{"formula": "Li2ZrF6", "sg": "P-31m", "xc": "BLYP", "unit-cell volume (Z = 1) [Å³]": 105.9, "volume per atom [Å³]": 11.77}
{"formula": "TiMoPt2", "sg": "Pmmn, no. 59", "xc": "DFT-r2SCAN", "volume of the conventional unit cell (Z = 2) [Å³]": 122.2, "volume per atom [Å³]": 15.28}
{"formula": "Sc2Ta2Al3GaSi4", "sg": "C2, no. 5", "xc": "PET-OMat-S (machine-learned potential)", "volume of the unit cell (24 atoms) [Å³]": 396.6}
{"formula": "MgGeBi2", "sg": "I-42d, no. 122", "xc": "DFT-PBEsol", "volume of the unit cell [Å³]": 544.8, "number of atoms in the cell": 16}
{"formula": "γ-CaCl2·4H2O", "xc": "r²SCAN+rVV10", "volume of the conventional unit cell [Å³]": 363.0, "number of formula units Z": 2}
{"formula": "Na2CuPS4", "sg": "I-42m, no. 121", "xc": "DFT-HSE06", "unit-cell volume (Z = 2) [Å³]": 353.8, "volume per atom [Å³]": 22.11}
{"formula": "Ni3AlAg2Cu9", "sg": "Cm, no. 8", "xc": "PET-OMat-S (machine-learned potential)", "conventional cell volume (Z = 2) [Å³]": 377.4}
{"formula": "HfSbSiSe6", "sg": "P2_1/c, no. 14", "xc": "r²SCAN+rVV10", "unit cell volume [Å³]": 1886, "number of formula units Z": 8, "volume per atom [Å³]": 26.19}
{"formula": "LiGd4CuO8", "sg": "Cmmm", "xc": "DFT-r2SCAN", "unit cell volume (Z = 2) [Å³]": 354.8}
{"formula": "Rb4Sr4BiV3O16", "sg": "P1, no. 1", "xc": "DFT-r2SCAN", "unit-cell volume (Z = 1) [Å³]": 465.1}
{"formula": "Mn2SSe", "sg": "P3m1, no. 156", "xc": "SevenNet-0 (machine-learned potential)", "remark": "not the ground state", "unit-cell volume [Å³]": 97.72, "number of formula units Z": 1}
{"formula": "LaAg2GeSb", "sg": "P4/nmm", "xc": "PET-OMat-S (machine-learned potential)", "conventional cell volume [Å³]": 237.3, "number of formula units Z": 2}
{"formula": "InAlO3", "sg": "Cm, no. 8", "xc": "DFT-PBEsol", "cell volume [Å³]": 222.2, "number of formula units Z": 4, "volume per atom [Å³]": 11.11}
{"formula": "Na2SO4", "sg": "Pnma", "xc": "DFT-r2SCAN", "unit cell volume (28 atoms) [Å³]": 345.0}
{"formula": "SiGe", "sg": "Pmma, no. 51", "xc": "GFN1-xTB (tight binding)", "unit cell volume (8 atoms) [Å³]": 184.3}
{"formula": "glaserite-type K3ErV2O8", "sg": "P-3m1, no. 164", "xc": "DFT-PBEsol", "unit-cell volume [Å³]": 224.4, "number of formula units Z": 1}